First-principles data

1. cubic SrCl2(110) grown on β-KBiS2(10-14): r2SCAN+rVV10 interfacial work of separation 0.386 J/m², shortest nearest-neighbour distance across the interface 3.14 Å, interface dipole 0.272 eV
2. orthorhombic Mg2InSbN4 (space group Pmn2_1, #31), lithium substituting for magnesium (Li_Mg), at the chemical potentials of the host's decomposition phases: r2SCAN with HSE06 band edges (remark: further charges may be stable) formation energy with the Fermi level at midgap 2.14 eV
3. rhombohedral Bi2MnPdO6 (space group R3, #146): r2SCAN+U elastic constant C11 196 GPa, elastic constant C12 120 GPa, elastic constant C13 66.9 GPa, elastic constant C33 131 GPa, elastic constant C44 53.0 GPa, elastic constant C14 4.0 GPa
4. tetragonal ordered BaHf0.5Zr0.5N2 (space group P4mm, #99): DFT (r2SCAN) (remark: signs depend on the cell's orientation) d15 coefficient 1.0 pC/N, d31 coefficient 0.0 pC/N, d33 coefficient 1.1 pC/N
5. trigonal Y2ScN3 (space group P-3m1, #164): hybrid DFT (HSE06) computed band-gap energy 0.98 eV
6. hexagonal Hf6IrGa2 (space group P-62m, #189): DFT (r2SCAN) Hf 5d contribution to N(E_F) in states per eV per Hf atom 1.11, Ir 5d contribution to N(E_F) in states per eV per Ir atom 0.42, Ga 4s contribution to N(E_F) in states per eV per Ga atom 0.018, Ga 4p contribution to N(E_F) in states per eV per Ga atom 0.23
7. trigonal PbMg3SeTe3 (space group P3m1, #156): GLLB-SC computed band-gap energy 2.76 eV
8. monoclinic Ti3C2O (space group C2/m, #12): DFT (r2SCAN) plasma energy 4.54 eV, Fermi velocity v_F (rms) 4.60 ×10⁵ m/s, electrical resistivity times electron MFP 11.8 ×10⁻¹⁶ Ω m², minimum unscreened plasma frequency 4.01 eV, highest plasma frequency ω_p in any direction 4.79 eV, ρ_0λ along the best axis 10.7 ×10⁻¹⁶ Ω m²
9. tetragonal La5PtSe4 (space group I4/mmm, #139): r2SCAN+rVV10 CIELAB lightness L* 51, CIELAB a* 7, b* coordinate in CIELAB colour space 1, CIELAB chroma C* 7
10. orthorhombic LaY5Rh6 (space group Immm, #71): DFT (r2SCAN) real permittivity ε′ at 633 nm -3.9, imaginary part of the dielectric constant at a wavelength of 633 nm 10
11. rhombohedral Sc2AlVO6 (space group R3, #146): r2SCAN+U shifted to the HSE06 gap direct optical absorption onset E_onset at 1 μm⁻¹ 3.16 eV, computed energy difference ΔE (absorption onset minus band gap) 0.09 eV, direct optical absorption onset E_onset at 10 μm⁻¹ 5.30 eV, direct-transition absorption coefficient α(589 nm) 0.00 per μm, ideal solar cell efficiency for a 0.5 μm thick absorber with direct absorption only 1.5 %
12. hexagonal BaPdP (space group P-6m2, #187): DFT (PBEsol) atomic volume 23.5 Å^3/atom